DFT results

| Formula | Symmetry | Theory | Remark | Result |
|---|---|---|---|---|
| cadmium hafnium oxide (Cd2HfO4) | C2/m, no. 12 | HSE06 | doubtful: two programs disagree under PBEsol | lattice constant a 11.39 Å |
| In3AlP4 | P-43m | derived from G0W0 from HSE06 | - | widening of HSE06's gap by G0W0 0.24 eV |